Computed values

## C₁₂H₁₀CdN₂O₈ (P2/c, No. 13), N vacancy defect, reservoirs: phases into which the host would decompose
r2SCAN+rVV10 with HSE06 band edges results
remark: Its formation energy is below zero at every Fermi level, so either the crystal takes up this defect in bulk, or a competing phase that would limit it isn't listed
formation energy with Fermi level at valence band top (charge +1): -1.91 eV
formation energy with Fermi level at valence band top (charge 0): -0.29 eV
formation energy with Fermi level at valence band top (charge -1): 2.80 eV

## W₂As₃ (C2/m, No. 12)
DFT (r2SCAN) results
unscreened plasma energy of free electrons: 2.41 eV
least unscreened plasma energy over polarisations: 2.12 eV
lowest plasmon: 22.68 eV
sunlight absorbed by an opaque piece: 52 %
daylight through a 10 nm film: 28 %
width of hyperbolic range: 0.00 eV

## CuMnLa₂N (P4/mmm, No. 123)
r2SCAN + spin-orbit coupling results
magnetic anisotropy constant: -0.49 MJ/m³
magnetic anisotropy energy: -0.31 meV per magnetic atom

## C4H16I4N2O2Sn (P21/c)
r2SCAN+rVV10 results
electrons per atom (filled shells, I 5p): 5.5
band centre from the valence band top (filled shells, I 5p): -2.19 eV